Calculations on C₇H₈BrCuNO (P1̄) with r2SCAN+rVV10 yield a nitrogen electric field gradient (V_zz) of -5.18 ×10²¹ V/m², a nitrogen electric field gradient (EFG) asymmetry parameter of 0.00, a magnitude of the N quadrupole coupling constant of 2.56 MHz, a highest N NQR frequency of 1.92 MHz, a copper electric field gradient (V_zz) of -4.65 ×10²¹ V/m² and a copper electric field gradient (EFG) asymmetry parameter of 0.30.
Calculations on AuHfN (Pmmn) with r²SCAN yield a ħω_p of 4.12 eV, a root-mean-square Fermi velocity of 8.46 ×10⁵ m/s, a resistivity–mean free path product (ρλ) of 27.2 ×10⁻¹⁶ Ω m², a minimum plasma energy ħω_p of 2.14 eV, a ħω_p (max) of 4.91 eV and a resistivity scaling figure of merit ρλ for the best axis of 19.1 ×10⁻¹⁶ Ω m².
With r2SCAN+rVV10, we obtain for a KZn₄As₂P(101̄4) slab (R3̄m) a surface energy γ of 0.41 J/m².
With r2SCAN+rVV10, we obtain for CaLa₂Se₄ (I4̄2d) (calculated at 300 K) a cubic force at classical thermal amplitudes (% of harmonic) of 16, a percentage of the inverse lifetime of heat-carrying phonons due to four-phonon collisions of 9 and a 100 × κ_C/(κ_P + κ_C) of 15.
Calculations on PbNb₆Te₈ (P3̄) with r2SCAN, intrinsic part, bands filled at 300 K yield a SHC for spin along the spin-current direction (r2SCAN) of 146 ħ/e S/cm and a spin-Hall conductivity (SHC) at the r²SCAN level of -129 ħ/e S/cm.
With r²SCAN, we obtain for an Y₂Rh₃Pt(101̄1) slab (R3̄m) (terminated by half a layer of Rh over Y) a mean in-plane tensile surface stress of 2.4 N/m.
With HSE06+SOC, we obtain for ordered CdTe₀.₅Se₀.₅ (P4̄m2) an intrinsic thermopower at 600 K with a scattering rate proportional to the density of states of -938 μV/K and an intrinsic thermopower at 900 K with a scattering rate proportional to the density of states of -629 μV/K.
With r2SCAN+rVV10, we obtain for P4/mmm TiAl(110) on Pm-3m BaSnO3(110), fit 2 (remark: this method failed a lab check: work of separation) a separation work of 2.55 J/m².
Calculations on a sheet of ordered MoS₀.₅SeTe₀.₅ (C2/m) (2 ML) with HSE06+D3 yield a cleavage energy E_cl of 0.36 J/m².
With r2SCANh, we obtain for ZnGa₂SiAs₄ (I4̄2m) a net spin moment of 0.00 μ_B/atom.
With r2SCAN+rVV10, we obtain for SrHgUBr₆ (P3̄1c) an energy above the convex hull of 111 meV atom⁻¹, an E_coh of 3.55 eV/atom, a mass density of 4.66 g/cm3 and an energy of formation including the spin-orbit interaction of -1.565 eV/atom.
With r2SCAN+rVV10, we obtain for a-Si₀.₇₉B₀.₂₁O₁.₈₉₅ (remark: a learned potential made the glass) a ρ of 2.194 g/cm3, a modulus of elasticity of 52.673 GPa, an average cation coordination number of 3.773, a bond length (mean) of 1.578 Å and an energy of formation from the elements of -2.877 eV/atom.